Crystal & Symmetry & Theory & Cell volume V [Å³] & Number of formula units Z \\
\hline
LiZn2GaO4 & I-42m & LDA+U & 175.0 & 2 \\
defect chalcopyrite zinc gallium telluride & #82 & HSE06+D3 & 403.9 & 2 \\